According to r2SCAN with HSE06 band edges, an O self-interstitial in rhombohedral B₂Ba₂MgO₆ [R-3m] (in the growth limit that most favours this defect) (remark: further charges may be stable) has a formation energy (EF = Eg/2) of 0.32 eV.
According to r2SCAN+rVV10, amorphous GeSbTe (atomic ratio Ge:Sb:Te = 7:38:55) (remark: a learned potential made the glass) has a density (d) of 5.856 g/cm³, a modulus of elasticity in tension of 22.951 GPa, an average coordination number Z of 2.720, a bond length (mean) of 2.871 Å and a ΔEf of 0.019 eV per atom.
At the DFT-r2SCAN level, LaPd4CuZn2 [R-3m] shows a cell volume per atom of 16.9 Å³ per atom.
At the r2SCAN shifted to the HSE06 gap level, monoclinic Ag₃NpRh₂S₆ [C2/m] shows a calculated onset–gap separation (E_onset − E_gap) of 0.23 eV, a lowest photon energy with direct absorption coefficient α_dir ≥ 10 μm⁻¹ of 1.31 eV, a direct absorption coefficient at 589 nm of 23 per μm and an ideal solar cell efficiency for a 0.5 μm thick absorber with direct absorption only of 24.0 %.
According to r2SCAN+rVV10 with HSE06 band edges, the TaC(100)/1L PbI₂ contact (remark: this method failed a lab check: a barrier's change between two contacts, against spectra) has a p-type Schottky barrier of 3.06 eV.
At the DFT-r2SCAN level, orthorhombic CaGe₂Y [Amm2] shows an elastic stiffness C44 of 43.3 GPa, an elastic stiffness C55 of 37.4 GPa and an elastic stiffness C66 of 68.5 GPa.
According to DFT-HSE06, orthorhombic Li₂O₇Se₂ [Pnma] has a calculated band gap Eg of 5.29 eV.
According to DFT-r2SCAN, orthorhombic Au₄Ba₃In₄ [Immm] has a bare intraband plasma frequency ħω_p of 3.92 eV, a minimum principal-axis bare plasma energy ħω_p,min of 3.28 eV, a position of the lowest plasmon resonance of 9.02 eV, a plasmonic quality factor −ε1/ε2 at 633 nm of 0.85, a solar absorptivity of the opaque material of 37 % and a visible transmittance T_vis at a film thickness of 10 nm of 43 %.
At the DFT-r2SCAN level, LaPd2Ga3 [P6/mmm] shows a magnitude of CQ(Ga) of 25.1 MHz and a highest pure quadrupole resonance frequency of gallium of 12.7 MHz.
According to DFT-r2SCAN, interstitial H in Nb3Sb [Pm-3n] has a net spin moment change of the simulation cell after inserting one hydrogen atom of 0.00 μB.
According to DFT-PBEsol, HgCu5 [P4/mmm] has a D(E) averaged from about 0.2 eV below to about 0.2 eV above EF of 0.299 states/eV per atom and a relative energy vs. the P-62m polymorph of 2.04 meV/atom.
At the DFT-r2SCAN level, monoclinic La₂N₃Ta [C2/c] shows a calculated band gap Eg of 0.00 eV.
According to r2SCAN + SOC, monoclinic AgBr₈K₄Rb₃ [C2/m] has a r2SCAN band gap with spin-orbit coupling of 3.41 eV.
According to DFT-PBEsol, pyrite-type titanium dioxide (remark: without LO-TO splitting) has an ω_max(Γ) of 670 cm-1. When TiO2 (rutile, P42/mnm) is measured, the highest zone-centre phonon is 826 cm⁻¹ (B2g, highest Raman-active mode).
According to DFT-r2SCAN, monoclinic Au₃Ca₃Ga [C2/m] has a 3d-projected local density of states at the Fermi level per eV per calcium atom of 0.44, a 5d-projected local density of states at the Fermi level per eV per gold atom of 0.066, a 4s-projected local density of states at the Fermi level per eV per gallium atom of 0.058 and a 4p-projected local density of states at the Fermi level per eV per gallium atom of 0.93.
At the r2SCAN+rVV10 level, orthorhombic MoO₅Sr₂ [P2₁2₁2₁] shows a calculated band gap Eg of 3.33 eV.
At the r2SCAN+U+rVV10 level, triclinic CuCdCl₄·4H₂O [P-1] shows an opposite-spin valence band edge below the VBM of 0.03 eV and an absolute difference between majority- and minority-spin CBM energies of 2.23 eV.
At the DFT-r2SCAN level, monoclinic ordered Sr₁.₅Ca₀.₅NCl [Cm] shows a valence-band separation Ev1 − Ev2 of 0.01 eV.
At the r2SCAN with HSE06 band edges level, a Si vacancy in chalcopyrite zinc silicon phosphide [I-42d] (remark: further charges may be stable) shows a number of unpaired electrons (q = +2) of 0.00, a number of unpaired electrons (q = +1) of 1, a number of unpaired electrons (q = 0) of 0.00 and a number of unpaired electrons (q = -3) of 1.
According to r2SCAN+rVV10, monolayer SnO on ZrN(100) has an energy per unit area to separate the interface into unrelaxed slabs of 0.799 J/m^2, a vertical distance between the monolayer and the surface of 3.04 Å, a WF of the contact of 2.28 eV and an E_vac(with sheet) − E_vac(without sheet) of 0.981 eV.
According to DFT-HSE06, orthorhombic La₅P₄S [Immm] has a calculated band gap Eg of 0.00 eV.
At the r2SCAN+rVV10 with HSE06 band edges level, Nd at the Ge position in α-germanium selenide (in the growth limit that most favours this defect) (remark: further charges may be stable) shows a formation energy at the VBM for charge state +1 of 0.35 eV and a formation energy at the VBM for charge state 0 of 1.70 eV.
At the DFT-r2SCAN level, monoclinic CuO₆Se₂Sr [C2/c] shows a maximum spin moment within an atomic sphere of 0.66 μB and an E(best non-AM order) − E(best AM order) of -6.3 meV per magnetic atom.
At the DFT-r2SCAN level, orthorhombic Al₄CuNiPt₂ [Cmmm] shows a theoretical density of 9.629 g/cm³, an average nearest-neighbour interatomic distance of 2.552 Å, a lattice constant a of 6.064 Å, a cell parameter along the b axis of 11.74 Å, a unit-cell parameter c of 3.006 Å and an average distance from the Cu site to its 14 nearest neighbors of 2.749 Å.
According to DFT-r2SCAN, amorphous SiO₂/largely crystalline HfO₂ with a layer of Ca-Y oxide containing 50% Ca and 50% Y (remark: a learned potential made the glass) has a Vth change of -0.735 V, a change in thickness on adding the layer of 2.305 Å and an energy per cation relative to the crystalline oxide of -0.374 eV.
According to r2SCAN+rVV10 with HSE06 band edges, Cl at the Se position in monoclinic bismuth diselenide [C2/m] (4i site at (0.35, 0, 0.39), under the growth conditions most favorable for the defect) has a formation energy (EF = Eg/2) of 0.35 eV.
At the HSE06 with spin-orbit coupling where it matters, at 300 K level, Ca2SiO4 [Fd-3m] shows a m*_DOS,e (HSE06) of 0.61 m_e.
At the DFT-HSE06 level, the (100) surface of Be2TeSe [P-4m2] (ending in BeSe over BeTe, from the bulk band edges) shows a surface IP of 5.71 eV.
At the N12 level, tetragonal BCuHg₂Se₄ [I-4] shows a calculated HOMO-LUMO energy gap ΔEHL of 0.000 eV.
At the HSE06 + SOC level, p-type transport in cubic Ba₂O₆TeZn [Fm-3m] shows a S at carrier concentration 1e+18 cm⁻³ and T = 600 K of 816 μV/K, a S at carrier concentration 1e+19 cm⁻³ and T = 600 K of 618 μV/K, a S at carrier concentration 1e+20 cm⁻³ and T = 600 K of 420 μV/K and a S at carrier concentration 1e+21 cm⁻³ and T = 600 K of 225 μV/K.
According to DFT-r2SCAN, monoclinic AuGaMg₂ [P2₁/m] has an imaginary part of the interband dielectric function at 3 eV of 14 and an imaginary part of the interband dielectric function at 5 eV of 3.2.
According to r2SCAN shifted to the HSE06 gap, rhombohedral RbRhS₂ [R-3m] has a long-wavelength index of refraction of 2.82, an electronic contribution to the dielectric constant of 7.96, an optical constant n at 589 nm of 3.24, an optical birefringence (λ → ∞) of 0.557, a birefringence (λ = 589 nm) of 0.800 and a lowest photon energy with direct absorption coefficient α_dir ≥ 1 μm⁻¹ of 2.40 eV.